Computed values

Calculations on Ba3In2Sn2 (space group C2/m) with DFT (r2SCAN) yield a states at Fermi level with spin-orbit coupling of 0.52 per eV per atom. Calculations on ZrPd3Si2 (space group P6/mmm) with DFT (r2SCAN) yield a volume of 15.9 Å³/atom.